Ba8IrIn2 in C2/m
functional: DFT-r2SCAN
net μ$_{spin}$ (SOC): 1.91 μB per formula unit

BrClNi$_2$Te$_2$ in Pmm2, #25
functional: r2SCAN+rVV10
net μ$_{spin}$ (SOC): 0.15 μB per formula unit

AgLa$_2$Sn in P4/mmm, #123
functional: DFT-r2SCAN
net μ$_{spin}$ (SOC): 0.47 μB per formula unit

InNb$_6$Sn in Pm-3, #200
functional: DFT-r2SCAN
net μ$_{spin}$ (SOC): 0.01 μB per formula unit

Ti5Fe4Ir in P4/mmm
functional: DFT-r2SCAN
net μ$_{spin}$ (SOC): 1.85 μB per formula unit

Y8Pd2Au in C2/m
functional: DFT-r2SCAN
net μ$_{spin}$ (SOC): 0.66 μB per formula unit

Cs$_4$O$_{10}$Pu$_3$ in P-1, #2
functional: r2SCAN+U
net μ$_{spin}$ (SOC): 7.64 μB per formula unit

N$_3$Sr$_3$W in Cmcm, #63
functional: DFT-r2SCAN
net μ$_{spin}$ (SOC): 0.62 μB per formula unit

AuBa$_{12}$Pd$_6$ in Im-3, #204
functional: DFT-r2SCAN
net μ$_{spin}$ (SOC): 2.86 μB per formula unit

AgNi$_{12}$Sb$_3$ in P4/mmm, #123
functional: DFT-r2SCAN
net μ$_{spin}$ (SOC): 1.36 μB per formula unit

K2ScTe3O12 in R-3m
functional: DFT-r2SCAN
net μ$_{spin}$ (SOC): 1.00 μB per formula unit

Au$_2$IrSc$_8$ in C2/m, #12
functional: DFT-r2SCAN
net μ$_{spin}$ (SOC): 0.96 μB per formula unit